Simulation summary

r²SCAN predicts that Pd$_{6}$Al$_{2}$B in P$\bar{6}$2m has a volume of the unit cell (9 atoms) of 121.7 Å³.

r2SCAN+rVV10 predicts that titanite-type CaSi$_{2}$O$_{5}$ has a volume of the unit cell of 318.7 Å³ and a number of formula units Z of 4.

r²SCAN predicts that Cr$_{2}$Co$_{3}$Ir$_{3}$ in Fmmm (remark: doubtful) has a volume of the unit cell of 408.4 Å³ and a number of atoms in the cell of 32.

LAK predicts that L21 Pd$_{2}$ZrAl has a volume of the unit cell (Z = 4) of 276.8 Å³ and a volume per atom of 17.30 Å³.

PET-MAD-S 1.6 (machine-learned potential) gives MgRh$_{6}$P$_{4}$ in P$\bar{6}$m2 a volume of the unit cell of 151.2 Å³ and a number of atoms in the cell of 11.

rev-vdW-DF2 predicts that MgBeBr$_{4}$ in C2/m has a volume of the unit cell of 626.6 Å³, a number of formula units Z of 4 and a volume per atom of 26.11 Å³.

GGA-PBEsol gives Al$_{2}$H$_{5}$F in C2 a volume of the unit cell of 140.1 Å³ and a number of formula units Z of 2.

r²SCAN gives Sc$_{3}$Hf$_{4}$Ir$_{4}$Pt$_{3}$Sb$_{7}$ in R3m a volume of the unit cell (hexagonal axes, Z = 3) of 1326 Å³.

r²SCAN gives hexagonal close-packed Ir a volume of the unit cell of 28.71 Å³ and a number of atoms in the cell of 2.

r²SCAN predicts that KIO4 in I41/a has a volume of the unit cell of 412.1 Å³, a number of formula units Z of 4 and a volume per atom of 17.17 Å³.

r²SCAN gives Au$_{7}$CdInGa$_{2}$ in C2 (remark: doubtful: it relaxed to a cell whose proportions differ from the given one's by over 8%) a volume of the unit cell of 428.6 Å³ and a number of formula units Z of 2.

r2SCAN+SOC gives ScTi$_{3}$Ag$_{4}$ in I4mm a volume of the unit cell (16 atoms) of 281.2 Å³.

GGA-PBEsol gives RbBeBr3 in Cmc21 a volume of the unit cell (20 atoms) of 623.5 Å³.

GGA-PBEsol predicts that MoFe$_{2}$B$_{4}$ in Immm has a volume of the unit cell of 113.4 Å³ and a number of atoms in the cell of 14.

r²SCAN predicts that BaGeO$_{2}$ in P$\bar{1}$ has a volume of the unit cell of 1483 Å³ and a number of formula units Z of 20.

revPBE+D3(BJ) predicts that spinel CdAl$_{2}$S$_{4}$ has a volume of the unit cell of 1069 Å³ and a number of formula units Z of 8.

r²SCAN predicts that Ta$_{2}$NbW$_{5}$ in P$\bar{4}$m2 has a volume of the unit cell (8 atoms) of 132.1 Å³.

GGA-PBEsol gives MoCu$_{3}$Al$_{6}$ in P3m1 a volume of the unit cell (10 atoms) of 151.2 Å³.

GGA-PBEsol predicts that IrNi2Cu2 in Imm2 has a volume of the unit cell of 116.1 Å³ and a number of formula units Z of 2.

GGA-PBEsol predicts that NiMnSb in I$\bar{4}$m2 (remark: not the ground state) has a volume of the unit cell (6 atoms) of 99.29 Å³.

r²SCAN predicts that NiSe in Cmcm has a volume of the unit cell of 121.6 Å³ and a number of formula units Z of 4.

r²SCAN gives La$_{7}$Cu$_{8}$RhO$_{16}$ in P$\bar{1}$ a volume of the unit cell (64 atoms) of 1092 Å³.

r²SCAN predicts that LiNa$_{2}$F$_{4}$ in Fd$\bar{3}$m has a volume of the unit cell of 701.1 Å³ and a number of atoms in the cell of 56.

r²SCAN predicts that YScO3 in Pm-3m has a volume of the unit cell of 63.74 Å³ and a number of formula units Z of 1.

r²SCAN predicts that CsTlO$_{2}$ in R$\bar{3}$m has a volume of the unit cell (hexagonal axes) of 219.7 Å³ and a number of atoms in the cell of 12.

r2SCAN+rVV10 gives orthorhombic BiSbSe$_{3}$ a volume of the unit cell (20 atoms) of 567.8 Å³ and a volume per atom of 28.39 Å³.

DFT-LDA gives In$_{4}$NPSb$_{2}$ in I$\bar{4}$ a volume of the unit cell (16 atoms) of 410.8 Å³.

GGA-PBEsol gives Heusler LiIrGa$_{2}$ a volume of the unit cell (Z = 4) of 219.6 Å³ and a volume per atom of 13.72 Å³.

EAM (force field) predicts that Co$_{2}$Ag$_{2}$Cu in C2/m has a volume of the unit cell (10 atoms) of 139.2 Å³.

r²SCAN predicts that Cu$_{3}$TaSe$_{2}$S$_{2}$ in Cmm2 has a volume of the unit cell of 347.2 Å³ and a number of formula units Z of 2.

GGA-PBEsol gives Ru$_{5}$Ir in P$\bar{6}$2m a volume of the unit cell (6 atoms) of 80.59 Å³.

CHGNet 0.3.0+D3(BJ) (machine-learned potential) predicts that Ce$_{2}$SnO$_{6}$ in P$\bar{3}$m1 has a volume of the unit cell (9 atoms) of 114.0 Å³ and a volume per atom of 12.67 Å³.